First-principles data

* RbScSe2O8 in No. 147: r²SCAN mean Bader basin volume (Rb) 27.4 Å³, mean Bader basin volume (Sc) 8.4 Å³, mean Bader basin volume (Se) 8.4 Å³, mean Bader basin volume (O) 17.4 Å³
* PdPtTe4 in No. 164: OFR2 volume 24 Å³ per atom